Crystal & Symmetry & Theory & Result \\
\hline
CrFe$_{3}$S$_{4}$ & P-43m, no. 215 & MACE-MPA-0 (machine-learned potential) & unit cell volume (8 atoms) 137.6 Å³; volume per atom 17.20 Å³ \\
BeZnHg3Te5 & Pm & HSE06 & unit cell volume (20 atoms) 627.3 Å³ \\
TlPb$_{2}$BiTe$_{4}$ & Cmmm, no. 65 & r²SCAN+rVV10 & volume of the conventional unit cell (Z = 2) 549.6 Å³ \\
SrCoReO$_{6}$ & P4/nmm, no. 129 & r²SCAN+U & volume of the conventional unit cell (18 atoms) 232.6 Å³ \\